DFT results

When HfZr4Se10 [P-3m1] is calculated with rVV10, the unit cell volume is 390.0 Å³ and the number of formula units Z is 1.
We ran PET-MAD-S 1.6 (machine-learned potential) on Zr<sub>2</sub>CN [R-3m, #166] and found that its conventional cell volume (hexagonal axes) is 151.1 Å³ and its number of formula units Z is 3.
When pyrophanite (MnTiO3) [R-3] is calculated with rigid-ion Morse (force field), the unit-cell volume (hexagonal axes, Z = 6) is 336.5 Å³ and the volume per atom is 11.22 Å³.
When GeSi<sub>3</sub> [P3m1, #156] is calculated with PET-OMat-S (machine-learned potential), the cell volume is 84.59 Å³ and the number of formula units Z is 1.
When InSnO<sub>3</sub> [P-31m, #162] is calculated with HSE06, the unit cell volume is 171.0 Å³ and the number of atoms in the cell is 10.
When Y<sub>8</sub>Fe<sub>5</sub>C<sub>12</sub> [C2/m, #12] is calculated with PBE, the cell volume V (Z = 2) is 713.5 Å³.
When SrIr<sub>3</sub>Al<sub>2</sub> [P6/mmm, #191] is calculated with SevenNet-0 (machine-learned potential), the conventional cell volume (6 atoms) is 109.2 Å³.
When CdHgSTe [Pmm2, #25] is calculated with r2SCAN, the unit cell volume is 121.5 Å³ and the number of atoms in the cell is 4.